According to r²SCAN+rVV10, barium telluride (BaTe3) (P-421m, no. 113) has a volume of 35.0 Å³/atom.
At the PET-OMat-S (machine-learned potential) level, C5PbSi4 (Cm, no. 8) shows a volume of 11.8 Å³/atom.